Calculated properties

the interface of CaxPb1−xTiO3 (x = 0.5) with La0.5Y0.5Sc0.5In0.5O3 (substrate: KTaO3(001)) was studied in a dielectric-dependent hybrid with spin–orbit coupling, where its VBO (Ca0.5Pb0.5TiO3 relative to La0.5Y0.5Sc0.5In0.5O3) equals 1.322 eV, its calculated bandgap of Ca0.5Pb0.5TiO3 equals 2.352 eV and its calculated bandgap of La0.5Y0.5Sc0.5In0.5O3 equals 6.422 eV.
Within a dielectric-dependent hybrid with spin–orbit coupling, the interface of β-(InxGa1−x)2O3 (x = 0.125) with β-Ga2O3 (substrate: β-In0.25Ga1.75O3(001)) (remark: this method failed a lab check: barrier for holes) is found to have a VBO (β-In0.25Ga1.75O3 relative to β-Ga2O3) of -0.046 eV.
the interface of PbGeO3 with CaGeO3 (substrate: CaGeO3(001)) was studied in a dielectric-dependent hybrid with spin–orbit coupling, where its VBO (PbGeO3 relative to CaGeO3) equals 1.671 eV, its calculated bandgap of PbGeO3 equals 0.974 eV and its calculated bandgap of CaGeO3 equals 4.580 eV.
the interface of HgxCd1−xS (x = 0.25) with InP (substrate: InP(110)) was studied in HSE06 with spin–orbit coupling, where its VBO (Hg0.25Cd0.75S relative to InP) equals -0.709 eV, its calculated bandgap of Hg0.25Cd0.75S equals 1.60 eV and its calculated bandgap of InP equals 1.38 eV.